According to r2SCAN, Al₂BP₃ (No. 119) has a computed Eg (direct) of 1.263 eV.
According to r2SCAN, LiCa3AsO6 (R-3c) has a formation energy per atom of -2.64 eV per atom.
At the HSE06 level, Ba2FeWO6 (Fm-3m) shows a computed minimum direct band gap of 1.99 eV and a density of 7.52 g/cm³.
At the r2SCAN level, AcNi₂As₂ (No. 139) shows a volume per atom of 18.7 Å3/atom.